Simulation summary

Cu6InGa (Pmm2) was studied in r2SCAN, where its lightness in the CIE L*a*b* color space equals 85, its a* equals 12, its yellowness (b*) equals 28 and its C* equals 30.
Within r2SCAN, Sr3Pt4As4 (Pmmm) is found to have a lightness in the CIE L*a*b* color space of 69, an a* of 2, a yellowness (b*) of 4 and a C* of 4.
Ti4MnCo5 (P4/mmm) was studied in r2SCAN, where its lightness in the CIE L*a*b* color space equals 77, its a* equals 0.00, its yellowness (b*) equals -4 and its C* equals 4.
Within r2SCAN, TiPd2CuAu (P2_1/m) is found to have a lightness in the CIE L*a*b* color space of 80, an a* of 3, a yellowness (b*) of -3 and a C* of 5.